DFT results

DFT-r2SCAN predicts that Np3AlRb2O12 (space group R-3m, #166) has a cell volume (hexagonal axes, 54 atoms) of 892.6 Å³.

r2SCAN+U gives rutile chromium dioxide a cell volume (6 atoms) of 56.88 Å³.

DFT-r2SCAN predicts that CdPt2Sr2 (space group Immm, #71) has a cell volume (Z = 2) of 249.0 Å³.

r2SCAN+U+rVV10 predicts that Co2CaTe3O8Cl2 (space group P21/c, #14) has a cell volume of 1057 Å³, a number of atoms in the cell of 64 and a volume per atom of 16.52 Å³.

DFT-HSE06 predicts that SnGaLaCa (space group Amm2, #38) has a cell volume (Z = 2) of 236.1 Å³.

DFT-HSE06 gives ScAsO3 (space group Pnma, #62) a cell volume of 237.4 Å³, a number of formula units Z of 4 and a volume per atom of 11.87 Å³.

r2SCAN+rVV10 predicts that C4H9PO4Se (space group Pc) has a cell volume of 416.4 Å³ and a number of formula units Z of 2.

DFT-r2SCAN predicts that In2Nb5 (space group I4/mmm, #139) has a cell volume (14 atoms) of 266.7 Å³.

DFT-PBEsol predicts that AlBiSe3 (space group R-3c, #167) has a cell volume (hexagonal axes) of 692.9 Å³ and a number of formula units Z of 6.

r2SCAN-L gives Al2Zn2La (space group I4/mmm, #139) a cell volume of 196.2 Å³ and a number of atoms in the cell of 10.

DFT-HSE06 gives scandium monogermanide (ScGe) (space group Cmcm, #63) a cell volume (8 atoms) of 152.2 Å³ and a volume per atom of 19.02 Å³.

DFT-PBEsol gives TaVNbWO8 (space group Imm2) a cell volume (24 atoms) of 262.3 Å³.

MACE-MPA-0 (machine-learned potential) gives MgCs2Si (space group Cmcm, #63) a cell volume (16 atoms) of 682.8 Å³ and a volume per atom of 42.67 Å³.

DFT-PBEsol predicts that AgIn2Sr (space group P4/mmm, #123) has a cell volume (Z = 1) of 98.63 Å³.

DFT-PBE predicts that Mn2TeO6 (space group Pmn21) has a cell volume of 229.1 Å³ and a number of atoms in the cell of 18.

DFT-HSE06 predicts that InPd6Sb (space group I4/mmm, #139) has a cell volume of 260.0 Å³, a number of atoms in the cell of 16 and a volume per atom of 16.25 Å³.

DFT-HSE06 gives FeMn5 (space group P-6m2, #187) a cell volume (6 atoms) of 60.57 Å³.

HSE06+D3 gives cadmium diarsenide (CdAs2) (space group Pna21, #33) a cell volume (Z = 4) of 315.0 Å³.

r2SCAN+rVV10 predicts that SnSi7 (space group P63mc, #186) has a cell volume of 345.3 Å³ and a number of formula units Z of 2.

PET-OMat-S (machine-learned potential) gives RhIrCs4Br10 (space group I4/mmm, #139) a cell volume of 1284 Å³ and a number of formula units Z of 2.

rigid-ion Morse (force field) gives SnZrSrBaO6 (space group I-4, #82) (remark: doubtful) a cell volume of 283.2 Å³ and a number of formula units Z of 2.

DFT (LDA) predicts that tetraindium triselenide (In4Se3) (space group R-3m, #166) has a cell volume (hexagonal axes, 21 atoms) of 518.8 Å³ and a volume per atom of 24.70 Å³.

r2SCAN+rVV10 gives USr2P3 (space group C2/m, #12) a cell volume (24 atoms) of 634.1 Å³.

GFN1-xTB (tight binding) gives TiSi5C6 (space group R3) a cell volume (hexagonal axes) of 409.3 Å³ and a number of formula units Z of 3.